Computed values

## PuRu$_{2}$Si$_{2}$ in I4/mmm, #139
DFT-r2SCAN results
largest site-resolved magnetic moment: 4.84 μB
μ_0M_s: 0.00 T
magnitude of the spin polarisation P at the Fermi energy: 0.00 %
min(E$_{non}$-FM) − E$_{FM}$: -5 meV per magnetic atom

## K$_{4}$Si$_{23}$ in Pm$\bar{3}$n, #223
optB86b-vdW results
a-axis lattice constant: 10.303 angstrom
experiment: a = 10.275 Å (clathrate I)

## TlGa$_{25}$SbAs$_{25}$ in R3, #146
r²SCANh results
computed band gap: 1.32 eV

## Cs$_{3}$Ag$_{2}$Cl$_{3}$Br$_{2}$ in Fmmm, #69, Se$_{\mathrm{Cl}}$ defect (next to 6 Cs), on 1 of 9 sublattice sites
r²SCAN+rVV10 results
substitutional energy: 3.22 eV

## Mg$_{3}$AlGaS$_{6}$ in R3m, #160
DFT-PBEsol results
remark: doubtful
mean clamped-ion dielectric constant: 6.000
directionally averaged long-wavelength refractive index: 2.450

## FrRb$_{2}$Ag$_{3}$P$_{2}$ in R$\bar{3}$m, #166
DFT-HSE06 results
computed band gap: 1.89 eV

## CaPd$_{3}$Ga$_{2}$ in P6/mmm, #191
DFT-r2SCAN results
free-carrier plasma energy without interband screening: 5.17 eV
smallest eigenvalue of the unscreened plasma frequency tensor: 2.57 eV
energy of the lowest plasmon mode: 12.33 eV
localised surface plasmon Q factor (−ε$_{1}$/ε$_{2}$) for 633 nm light: 0.76
solar absorptivity of the opaque material: 35 %
daylight transmittance of a 10 nm film: 37 %

## ScHf$_{5}$Co$_{6}$ in Cmmm, #65
DFT-r2SCAN results
magnetic moment: 0.42 Bohr magnetons per atom

## LiAg$_{5}$F$_{6}$ in C2/m, #12
DFT-HSE06 results
computed E$_{g}$ (direct): 1.68 eV
computed fundamental gap including spin–orbit effects: 1.63 eV

## Nb$_{5}$Al (010) in Cmmm, #65, film 20.4 angstroms in thickness
HSEsol results
computed band gap: 0.00 eV

## Ba$_{3}$F$_{8}$ in Cm, #8
DFT-r2SCAN results
valence band edge splitting ΔE$_{v}$ between spin channels: 0.06 eV
onset of opposite-spin states above the bottom of the conduction band: 6.18 eV

## Tb$_{5}$Rh$_{4}$Ge$_{10}$ in P4/mbm, #127
DFT-r2SCAN results
remark: 4f levels left out
computed band gap: 0.00 eV

## CoPS in Pmn2$_{1}$, #31, neutral Co$_{\mathrm{S}}$ defect, simulation box of 24 atoms
DFT-HSE06 results
remark: doubtful: the run may have ended in a false, metastable or unconverged electronic or spin state
computed max. energy gap near E$_{F}$: 0.819 eV
computed E$_{gap}$ (HOMO-LUMO): 0.819 eV
total spin magnetic moment of the cell: 1 μB
highest spin magnetic moment among all atomic sites: 1.773 μB
experiment: undoped CoPS (pyrite-type derivative, tetragonal): band gap = 0.4 eV (298 K)

## Sr$_{2}$LaNbN$_{4}$ in Pmn2$_{1}$, #31
DFT-r2SCAN results
Sr-projected mean phonon frequency: 143 cm⁻¹
La-projected mean phonon frequency: 124 cm⁻¹
Nb-projected mean phonon frequency: 256 cm⁻¹
N-projected mean phonon frequency: 434 cm⁻¹

## Li$_{10}$Zn$_{4}$O$_{9}$ in P4$_{2}$/nmc, #137
DFT-r2SCAN results
remark: without LO-TO splitting
ω$_{max}$(Γ): 713 cm⁻¹

## Ti$_{4}$Fe in I4/m, #87
DFT-r2SCAN results
lowest optical-branch frequency at the BZ center (negative for an imaginary mode): 81.40 cm⁻¹